Computed values

Calculations on Bi$_2$STeF$_2$ [P3m1] with optPBE-vdW yield a shear modulus (Hill average) of 12.67 GPa, a Young's modulus (Hill average) of 34.13 GPa, an elastic constant C11 of 81.19 GPa, an elastic constant C12 of 31.69 GPa and an elastic constant C13 of 27.16 GPa.

Calculations on barium antimonate [P4/mmm] with DFT-r2SCAN yield a lowest optical phonon at the zone centre (negative if imaginary) of 122.9 cm⁻¹.

With HSE06 + SOC, we obtain for n-type conduction in 2H-tungsten disulfide a Seebeck coefficient at 900 K (doping 1e+18 per cm³) of -743 μV/K, a Seebeck coefficient at 900 K (doping 1e+19 per cm³) of -545 μV/K, a Seebeck coefficient at 900 K (doping 1e+20 per cm³) of -348 μV/K and a Seebeck coefficient at 900 K (doping 1e+21 per cm³) of -162 μV/K.

Calculations on Co$_5$Ir [C2/m] with DFT-r2SCAN yield a states at the Fermi level per eV per atom of its element (Co 3d) of 0.65 and a states at the Fermi level per eV per atom of its element (Ir 5d) of 0.52.